Computed values

compound	functional	hole barrier from the first layer into the second [eV]	theoretical first layer's gap [eV]	theoretical second layer's gap [eV]
In0.125Al0.6875Ga0.1875As0.5625P0.4375/In0.4375Al0.5625P on GaAs(001)	HSE06 + spin-orbit coupling	0.255	1.980	2.177
Ba0.5Sr0.5Hf0.5Ti0.5O3/AgNbO3 on Ba0.5Sr0.5Hf0.5Ti0.5O3(001)	a dielectric-dependent hybrid + spin-orbit coupling	-0.901	4.346	2.205